Computed values

Crystal, Symmetry, Method, Result
YSb4Te7, P-3m1, r²SCAN+rVV10, mean Bader atomic volume of yttrium 16.8 Å3; mean Bader atomic volume of antimony 27.0 Å3; mean Bader atomic volume of tellurium 38.5 Å3
ScMoRh6, P4/mmm, r2SCAN, mean Bader atomic volume of scandium 9.2 Å3; mean Bader atomic volume of molybdenum 12.5 Å3; mean Bader atomic volume of rhodium 15.5 Å3